Q: What does PBEsol give for orthorhombic CoWSc (Imma)?
A: The density of states within about 0.2 eV of the Fermi level is 0.680 states/eV per atom.

Task: estimate the r²SCAN+rVV10 result for C14H12ClIN2O4 (P-1).
Answer: electrons per atom (filled shells, N 2p) 3.1, band centre from the valence band top (filled shells, N 2p) -4.50 eV, electrons per atom (filled shells, I 5p) 4.8, band centre from the valence band top (filled shells, I 5p) -1.45 eV, electrons per atom (filled shells, Cl 3p) 5.0 and band centre from the valence band top (filled shells, Cl 3p) -2.76 eV

Task: estimate the r²SCAN and r²SCAN+rVV10 result for monoclinic NbS2Cl2 (C2/m).
Answer: highest polar longitudinal frequency 595 cm-1

Task: estimate the r2SCAN result for tetragonal Pt3IrBa2Sb4 (P-4m2).
Answer: width of hyperbolic range 0.00 eV and mean interband ε2 from 800 to 2500 nm 25

Task: estimate the r²SCAN with HSE06 band edges result for interstitial F in HfSiO4 (I41/amd) (remark: further charges may be stable).
Answer: zero phonon line (electron capture at charge 0) 4.89 eV, relaxation energy (electron capture at charge 0) 1.96 eV, mean phonon energy (electron capture at charge 0) 74 meV, lower bound on the Huang Rhys factor (electron capture at charge 0) 26.4, classical barrier to nonradiative capture (electron capture at charge 0) 1.09 eV and emission peak if radiative (electron capture at charge 0) 2.93 eV

Q: What does r²SCAN+rVV10 give for orthorhombic AlGaInSb3 (001) (Imm2) (terminated by half a plane of In over Sb and Ga, from the bulk band edges)?
A: The surface electron affinity is 3.8 eV.

Q: What does HSE06 give for the Si-F pair (Si_Ga–F_i) in monoclinic InGaZnO4 (IGZO) (P2/m) (ordered alloy structure) (remark: Si_Ga–F_i(+2) can rearrange into a lower defect; Si_Ga–F_i can rearrange into a lower defect; the host may rearrange around Si_Ga–F_i(+2); F_i(+1) can rearrange into a lower defect; F_i can rearrange into a lower defect)?
A: The binding energy (positive if they attract) (Si_Ga(+1) + F_i(+1) → Si_Ga–F_i(+2)) is -0.27 eV.

Task: estimate the r2SCAN result for orthorhombic AlV12As3 (Pmmm).
Answer: mean interband ε2 from 800 to 2500 nm 48